Calculated properties

With optPBE-vdW, we obtain for MgZnGe2P4 (I-4, #82) a unit cell volume of 348.4 Å³, a number of formula units Z of 2 and a volume per atom of 21.77 Å³. Calculations on Ni4CoAu2In3 (Pm) with hybrid DFT (HSE06) yield a cell volume V of 163.6 Å³ and a number of atoms in the cell of 10. With DFT (r2SCAN), we obtain for Rb2MnF5 (P4/mmm, #123) (remark: not the ground state) a volume of the unit cell (Z = 1) of 150.1 Å³ and a volume per atom of 18.77 Å³. Calculations on yttrium oxide (Pbcn, #60) with DFT (r2SCAN) yield a cell volume (20 atoms) of 282.0 Å³. Calculations on SrAuSi (P63/mmc, #194) with r2SCAN-L yield a unit cell volume (Z = 2) of 148.4 Å³. With r2SCAN+rVV10, we obtain for BaP3 (P21/c, #14) a unit cell volume of 399.4 Å³, a number of formula units Z of 4 and a volume per atom of 24.96 Å³. With DFT (r2SCAN), we obtain for SrRh2Si (Pmmn, #59) a unit cell volume of 156.6 Å³ and a number of formula units Z of 2. Calculations on Hf2SnN MAX phase with DFT-PBEsol yield a unit-cell volume (Z = 2) of 130.4 Å³. Calculations on Cr2OSeI2 (Pmm2, #25) with r2SCAN+rVV10 yield a cell volume (6 atoms) of 146.1 Å³. Calculations on MgZn3S2Se2 (P3m1, #156) with PBEsol+D3 yield a unit-cell volume of 169.1 Å³, a number of formula units Z of 1 and a volume per atom of 21.13 Å³. With rev-vdW-DF2, we obtain for GeBiSb3S7 (P3m1, #156) a unit cell volume of 287.2 Å³, a number of formula units Z of 1 and a volume per atom of 23.93 Å³. With DFT-PBE, we obtain for Cd2GeSiO6 (R3, #146) a volume of the unit cell (hexagonal axes) of 339.2 Å³, a number of formula units Z of 3 and a volume per atom of 11.31 Å³. With DFT (r2SCAN), we obtain for Na2Li2TiO4 (C2/m, #12) a unit cell volume (Z = 2) of 195.6 Å³. With AM05, we obtain for Cs4OI2 (I4/mmm) a cell volume V of 669.7 Å³ and a number of atoms in the cell of 14. Calculations on Sc5Sb (Cmmm, #65) with DFT-PBEsol yield a volume of the unit cell of 269.0 Å³, a number of atoms in the cell of 12 and a volume per atom of 22.42 Å³. With DFT-PBEsol, we obtain for ordered ZnSe0.2Te0.8 (R3m, #160) a volume of the unit cell (hexagonal axes) of 803.6 Å³ and a number of atoms in the cell of 30. Calculations on Li2HgSnSe4 (I-4, #82) with hybrid DFT (HSE06) yield a unit cell volume (Z = 2) of 424.2 Å³. With DFT (r2SCAN), we obtain for LaIrInSn2 (P4/nmm, #129) a unit cell volume of 251.2 Å³ and a number of formula units Z of 2. Calculations on TlMgGaCl6 (P312, #149) with r2SCAN+SOC yield a volume of the unit cell (9 atoms) of 248.5 Å³ and a volume per atom of 27.61 Å³. With DFT-PBE, we obtain for Ta5In (P4/mmm, #123) a unit cell volume (6 atoms) of 112.8 Å³. With DFT (r2SCAN), we obtain for SnO2 (P6222) a conventional cell volume of 204.6 Å³ and a number of atoms in the cell of 9. Calculations on SrEuMnO4 (I4mm, #107) with r2SCAN+U yield a unit cell volume of 180.9 Å³ and a number of atoms in the cell of 14. Calculations on MgScV2N (P4/mmm, #123) with DFT-PBEsol yield a cell volume (5 atoms) of 69.62 Å³. With r2SCAN+rVV10, we obtain for Co2MgSi (Immm, #71) a unit-cell volume (8 atoms) of 88.95 Å³. Calculations on Sm2Pt2Cd (P4/mbm, #127) with DFT (r2SCAN) yield a cell volume V (10 atoms) of 228.8 Å³ and a volume per atom of 22.88 Å³. With DFT (r2SCAN), we obtain for Ta4Si3As5 (P-42m, #111) a cell volume (12 atoms) of 196.7 Å³ and a volume per atom of 16.39 Å³. Calculations on FePtGeSi (P21, #4) with DFT-PBE (remark: doubtful) yield a volume of the conventional unit cell (Z = 2) of 113.3 Å³ and a volume per atom of 14.16 Å³. Calculations on LaNb2Ru3 (P4/mmm, #123) with BEEF-vdW yield a conventional cell volume (6 atoms) of 109.7 Å³ and a volume per atom of 18.28 Å³. With r2SCAN+rVV10, we obtain for Rb3Fe3Cl13 (P2) a volume of the unit cell (19 atoms) of 560.7 Å³. Calculations on Mn2Pt3(CN)6 (R-3, #148) with DFT-PBEsol yield a volume of the unit cell (hexagonal axes) of 666.6 Å³ and a number of formula units Z of 3. With HSE12s+SOC, we obtain for LiNi2Si (Fm-3m) a conventional cell volume (Z = 4) of 163.5 Å³. Calculations on Mg2ZnSe2Te (Cmc21, #36) with PET-MAD-S 1.6 (machine-learned potential) yield a unit cell volume of 653.8 Å³ and a number of atoms in the cell of 24.